Crystal	Space group	System	Method	Formation energy per atom [eV/atom]
rubidium lead plutonium selenide (Rb2PbPuSe4)	P2/m, monoclinic	-	r2SCAN+rVV10	-1.37
SnP3	R-3m	-	r2SCAN+rVV10	-0.04
sodium calcium iron chloride (Na2CaFeCl6)	P1, triclinic	-	r2SCAN+U	-1.99
intermetallic Au5Ga2Sn2	C2/m, monoclinic	-	r2SCAN	-0.09
intermetallic Au2Ga	P63/mmc, hexagonal	-	LDA	-0.13
indium niobium molybdenum oxide (InNbMoO7)	P-3, trigonal	-	r2SCAN+rVV10	-2.25
BaWS4	I41/a	-	r2SCAN	-1.22
ZnBi	Pbca	no spin	r2SCAN+rVV10	0.10
europium lead phosphide (EuPb2P2)	R-3m, rhombohedral	-	r2SCAN+rVV10	-0.67
intermetallic TiRhCu2	I4/mmm, tetragonal	-	PBEsol	-0.40
cesium silver arsenide (Cs3Ag3As2)	R-3m, rhombohedral	-	LDA	-0.36
La2O2(SO4)	C2/c, monoclinic	-	r2SCAN	-2.96